Computed values

Mo2Ga2C (P63/mmc), dilute Si solute / r²SCAN (remark: it replaces Ga) / solution energy at the solubility limit: 0.58 eV / solute relaxation volume: -4.7 Å³ per solute atom
Ti5Al2C3 (R-3m), dilute Ga solute / r²SCAN (remark: it replaces Al) / solution energy at the solubility limit: 0.06 eV / solute relaxation volume: -1.0 Å³ per solute atom
TiVN2 (P4/mmm), Bi in dilute solid solution / r²SCAN (remark: it replaces V) / solution energy at the solubility limit: 6.60 eV / solute relaxation volume: 15.1 Å³ per solute atom
Eu3InO (Pm-3m), Al in dilute solid solution / r2SCAN+rVV10 (remark: it replaces In) / solution energy at the solubility limit: 0.00 eV / solute relaxation volume: -3.4 Å³ per solute atom